First-principles data

Au4Ga3GeLa2 (P-4m2) by r2SCAN => unscreened Drude plasma frequency ħω_p 4.71 eV, unscreened plasma energy (minimum over polarisation directions) 3.45 eV, energy of the lowest-lying plasmon 12.86 eV, plasmonic quality factor −ε1/ε2 at 633 nm 0.35, opaque-surface solar absorptance α_sol 38 %, fraction of daylight transmitted by a 10-nm-thick film 27 %